First-principles data

| crystal | space group | functional | energy above hull [meV/atom] | cohesive energy [eV/atom] | density [g/cm³] | formation energy with spin-orbit coupling [eV/atom] |
|---|---|---|---|---|---|---|
| K3TlF4 | Amm2 | DFT (r2SCAN) | 17 | 3.67 | 4.21 | -2.629 |